{"compound": "dicesium trisulfide", "space_group": "Cmc2_1", "method": "PBEsol", "unit cell volume [Å³]": 658.3, "number of formula units Z": 4, "volume per atom [Å³]": 32.91}
{"compound": "potassium ruthenium bromide KRuBr5", "space_group": "P-1", "method": "r2SCAN+rVV10", "volume of the unit cell (14 atoms) [Å³]": 403.2, "volume per atom [Å³]": 28.80}